compound, symmetry, system, method, remark, static dielectric constant κ, observed
Al4AsNP2, Pmm2, -, r2SCAN meta-GGA, doubtful, 11.4, -
Cu2F9Fe, P-3m1, -, r2SCAN+U and HSE06, -, 7.3, -
La4Se5S, P-1, -, r2SCAN meta-GGA, -, 17.9, -
Lu2O3, C2/m, -, r2SCAN meta-GGA, -, 30.5, "Lu2O3 (cubic, Ia-3): static permittivity = 12.5 (bulk value)"
Mg2CdZnSe4, P-4m2, -1% biaxial strain in the (110) plane, DFT (PBEsol), -, 8.8, -
BiCd2O6Sc, R3, -, r2SCAN meta-GGA, -, 18.3, -
BaCdOPo, P6_3mc, -, r2SCAN meta-GGA, doubtful, 13.1, -
BaCuS3Y, Cmcm, -, r2SCAN meta-GGA, -, 14.1, -
Mn2O8V3, C2/m, -, r2SCAN+U and HSE06, -, 26.6, -
S3Sb2, R-3m, -, r2SCAN and r2SCAN+rVV10, -, 148.0, S3Sb2 (Pnma): static permittivity = 15 (in the basal plane)
Ga2H3HgP3Te, Cmc2_1, -, HSEsol, -, 9.5, -
MgTe2Zn, P-4m2, "(001) in-plane biaxial strain of -2.25%, no out-of-plane cell relaxation", r2SCAN meta-GGA, -, 8.5, -